According to LDA, CuCdGaS3 (space group Cm) has a volume of the unit cell (12 atoms) of 237.3 Å³.
According to rSCAN, KNa2P (space group Fm-3m) has a unit cell volume of 369.2 Å³ and a number of atoms in the cell of 16.
At the r2SCAN level, scheelite-type strontium molybdate (space group I4_1/a) shows a unit cell volume (24 atoms) of 350.9 Å³.
At the PBEsol level, trigonal In2AlN3 (space group P-3m1) shows a cell volume V of 66.84 Å³ and a number of atoms in the cell of 6.
According to optB88-vdW, hexagonal HfPt2Ga (space group P6_3/mmc) has a conventional cell volume (Z = 2) of 138.7 Å³.
At the HSE06+D3(BJ) level, 1T-niobium disulfide shows a unit cell volume of 53.26 Å³ and a number of formula units Z of 1.
At the MACE-MPA-0 (machine-learned potential) level, rhombohedral Y2ScAlO6 (space group R-3) shows a unit cell volume (hexagonal axes) of 350.7 Å³ and a number of formula units Z of 3.
According to r2SCAN+rVV10, orthorhombic Ba4AsPO (space group Cmcm) has a unit cell volume (28 atoms) of 893.5 Å³.